First-principles data

Crystal & Symmetry & System & Method & Remark & Result \\
\hline
ilmenite-type MgGeO₃ & - & Va_O & hybrid DFT (HSE06) & - & (+2/+1) defect level above the top of the valence band 3.24 eV; (+2/+1) defect level below the bottom of the conduction band 2.69 eV; (+1/0) defect level above the top of the valence band 3.28 eV; donor ionization energy (+1/0) 2.66 eV; acceptor ionization energy (0/−1) 5.74 eV; (0/−1) defect level below the bottom of the conduction band 0.19 eV \\
orthorhombic terbium sulfide Tb₂S₃ & Pnma & Sᵢ & DD-RSH-CAM & 4f levels left out & (+2/0) defect level above the top of the valence band 0.90 eV; (+2/0) defect level below the bottom of the conduction band 0.59 eV \\
kesterite ZnCu₂GeS₄ & I-4 & - & DFT (r2SCAN) & - & single-crystal elastic constant C11 114 GPa; single-crystal elastic constant C12 66.5 GPa; single-crystal elastic constant C13 68.3 GPa; single-crystal elastic constant C33 115 GPa; single-crystal elastic constant C44 51.4 GPa; single-crystal elastic constant C66 52.2 GPa \\
VSbSe & C2/m & - & r2SCAN+rVV10 & - & monolayer thickness between outermost atomic centers 3.35 angstrom; bulk interlayer spacing 6.04 angstrom; shortest interlayer contact 3.50 angstrom \\
melt-quenched amorphous O₀.₇₁₄₃Ta₀.₂₈₅₇ & - & Cᵢ, mean of the individual site values & hybrid DFT (HSE06) & this method failed its lab check; a learned potential made the glass; often metastable & (+1/0) defect level above the top of the valence band 3.69 eV; donor ionization energy (+1/0) 1.20 eV; acceptor ionization energy (0/−1) 3.87 eV; (0/−1) defect level below the bottom of the conduction band 1.01 eV; (+1/−1) defect level above the top of the valence band 3.78 eV; (+1/−1) defect level below the bottom of the conduction band 1.11 eV \\
hexagonal Sc-Rh-Ir-Sn compound Sc₃RhIr₂Sn₃ & P-62m & 193Ir Mössbauer spectrum & DFT (r2SCAN) & - & Ir Mössbauer isomer shift with respect to iridium metal 0.51 mm/s \\
cubic cadmium indium sulfide CdIn₂S₄ & Fd-3m & - & DFT (PBE) & - & formation energy from the elements -0.61 eV per atom \\
orthorhombic La-Rh-Pt compound La₄Rh₃Pt & Pmm2 & - & DFT (r2SCAN) & - & optical absorption per unit volume of a small spherical particle in water between 400 and 700 nm 13 μm²/μm³; optical absorption per unit volume of a small spherical particle in water between 700 and 1350 nm 4.3 μm²/μm³ \\
orthorhombic ZnMg₂Se₂S & Cmc2₁ & - & hybrid DFT (HSE06) & - & computed minimum direct band gap 3.54 eV \\
trigonal magnesium thallium bismuth chloride MgTlBiCl₆ & P312 & (11-20) in-plane biaxial strain of +2.4% & DFT (PBEsol) & - & computed energy band gap 3.51 eV \\
cubic Cr-Mn-Ga compound CrMn₂Ga & Fm-3m & (001) in-plane biaxial strain of -1.2% & DFT (r2SCAN) & doubtful: the run may have ended in a false, metastable or unconverged electronic or spin state & lowest zone-center optical phonon frequency (negative if imaginary) 151.3 1/cm \\
Cs4ZnCdSb2H2 & Pm & -0.5% uniaxial strain along [001] & DFT (PBEsol) & - & average volume per atom 35.8 Å³/atom \\
monoclinic lead lanthanum aluminum sulfide PbLaAlS₄ & P2₁/m & - & DFT (r2SCAN) & - & average volume per atom 24.5 Å³/atom \\
tetragonal lanthanum gold zinc germanide LaAuZn₂Ge & I4mm & - & PET-OMat-S (machine-learned potential) & - & lowest zone-center optical phonon frequency (negative if imaginary) 60.91 1/cm \\
tetragonal Ti-Mo-Zn compound Ti₅MoZn₄ & P4/mmm & (110)-oriented surface, d_slab = 6.7 Å & HISS & - & vacuum work function 4.46 eV \\
monoclinic FePO₄ & - & 300 K & r2SCAN+U & - & frequency ω at which the normalized cumulative κ_L reaches 50% 51 1/cm; frequency ω at which the normalized cumulative κ_L reaches 90% 177 1/cm \\
hexagonal ordered Ba₀.₅Sr₀.₅CoO₃ & P-6m2 & - & hybrid DFT (HSE06) & - & computed energy band gap 2.67 eV \\
BaSrCdBiAs & Cmc21 & - & hybrid DFT (HSE06) & - & computed energy band gap 0.59 eV \\
trigonal V₂TbK₂RbO₈ & P-3m1 & - & DFT (r2SCAN) & - & bulk elastic modulus 51 GPa \\
kukharenkoite-(La) (Ba₂LaC₃O₉F) & - & - & DFT (r2SCAN) & - & energy above the convex hull 0.0 meV atom⁻¹; atomization energy per atom 6.22 eV per atom; mass per unit volume 4.66 g/cm^3 \\
monoclinic barium yttrium fluoride BaYF₅ & C2/c & positive charge carriers (holes) & r2SCAN + spin-orbit coupling & The holes are so heavy that they may hop rather than move in bands, which the calculation assumes & S at carrier concentration 1e+18 cm⁻³ and T = 600 K 825 μV K⁻¹; S at carrier concentration 1e+19 cm⁻³ and T = 600 K 627 μV K⁻¹; S at carrier concentration 1e+20 cm⁻³ and T = 600 K 429 μV K⁻¹; S at carrier concentration 1e+21 cm⁻³ and T = 600 K 237 μV K⁻¹ \\
hexagonal Ti-Al compound Ti₄Al₃ & P6/mmm & - & DFT (r2SCAN) & - & density of states N(E) averaged over approximately E_F ± 0.2 eV 0.532 states/eV per atom \\
monoclinic In₃AsSeS & C2 & - & DFT (r2SCAN) & - & average volume per atom 23.3 Å³/atom \\
pyrochlore Mn₂Lu₂O₇ & - & - & r2SCAN+U & - & phonon mean free path at 50% cumulative lattice thermal conductivity at 300 K (BTE, r2SCAN+U) 90.0 nm; 4-phonon to total scattering rate ratio τ_4ph⁻¹/τ_tot⁻¹ for heat-carrying modes (phonon BTE, r2SCAN+U, 300 K) 14.5 % \\
monoclinic ordered RbSr₀.₅Ca₀.₅F₃ & P2₁/c & - & DFT (r2SCAN) & - & unsigned quadrupole coupling constant (QCC) of Sr 6.20 MHz; highest Sr NQR frequency 1.03 MHz; main component V_zz of the EFG tensor at Ca 0.28 ×10²¹ V/m²; asymmetry parameter of the electric field gradient at Ca 0.23; unsigned quadrupole coupling constant (QCC) of Ca 0.273 MHz; highest Ca NQR frequency 0.058 MHz \\
NaAlSeS & C2 & - & MS2 & doubtful: it includes the strain energy of another functional's geometry & formation energy from the elements -1.22 eV per atom \\
monoclinic silver mercury plutonium oxide AgHgPuO₅ & C2/c & - & DFT (r2SCAN) & - & energy above the convex hull 62 meV atom⁻¹; atomization energy per atom 4.02 eV per atom; mass per unit volume 7.87 g/cm^3; formation energy per atom including spin-orbit coupling -1.488 eV per atom \\
rhombohedral strontium lead sulfide SrPbS₂ & R-3m & - & GW (G0W0 from PBE) & - & computed energy band gap 2.49 eV \\
orthorhombic Ce-Ir-In compound CeIrIn₂ & Cmcm & - & DFT (r2SCAN) & - & atomization energy per atom 4.63 eV per atom; mass per unit volume 10.21 g/cm^3; formation energy per atom including spin-orbit coupling -0.652 eV per atom \\
rhombohedral Mg-Hf-Sn compound MgHfSn₂ & R-3m & - & DFT (r2SCAN) & - & optical reflectivity R at 450 nm 63 %; optical reflectivity R at 550 nm 63 %; optical reflectivity R at 633 nm 60 %; optical reflectivity R at 650 nm 60 % \\
triclinic Np₂O₃Cl₄ & P-1 & 237Np Mössbauer spectrum & r2SCAN+rVV10 & - & chemical isomer shift of neptunium with respect to NpAl₂ -30 mm/s \\
tetragonal Al₂InP₂As & I-4m2 & - & DFT (PBEsol) & without LO-TO splitting & highest-frequency Γ mode without LO–TO splitting 418 1/cm \\